According to RPBE, MgPd14Sb(101) surface in P4/mmm has an adsorption energy of H by RPBE of -0.48 eV, an adsorption energy of O by RPBE of 1.06 eV and an adsorption energy of H less that of O by RPBE of -1.54 eV. At the RPBE level, the (111) surface of Pd2Cd3 in P4132 (remark: relaxed again to a volume 9% larger than its try's) shows an adsorption energy of H by RPBE of -0.06 eV. According to RPBE, the (101) surface of rammelsbergite (NiAs2) in Pnnm has an adsorption energy of H by RPBE of 0.19 eV. At the RPBE level, the (001) surface of NbPd3Te in Pmmm shows an adsorption energy of H by RPBE of -0.07 eV.